DFT results

Crystal & Space group & System & Functional & Remark & Bulk resistivity at room temperature [μΩ·cm] & experiment \\
\hline
Ti7TaC4 & R3m & - & r²SCAN & doubtful & 60 & - \\
CrRh$_2$Se$_4$ & C2/m & - & PBEsol & - & 160 & resistivity 1000 μΩ cm (Cr3S4 type, 298 K) \\
TiCoAl & I4mm & uniaxial strain ε = -1% along [001] & PBEsol & - & 41 & - \\
CaLaCuGa & F$\bar{4}$3m & - & PBEsol & - & 41 & - \\
CoGa$_2$ & P4/mmm & - & PBEsol & - & 9 & - \\
DyCdGa & P$\bar{6}$2m & - & r²SCAN & - & 45 & - \\
SmAuSb$_2$ & P4/nmm & - & r²SCAN & - & 28 & - \\
Sc$_2$TiN & Immm & fixed Sc$_2$ZrN cell & r²SCAN & - & 52 & - \\
TaMoAs$_2$ & Imm2 & -1% (100) biaxial strain & r²SCAN & - & 26 & - \\
Ta$_2$Al$_3$ & C2/m & fixed V$_2$Al$_3$ cell & PBEsol & - & 24 & - \\
Mg$_3$FeAl$_9$Si$_5$ & P$\bar{6}$2m & - & r²SCAN & - & 50 & - \\
PtAu$_3$ & Pmmm & - & PBEsol & - & 3 & - \\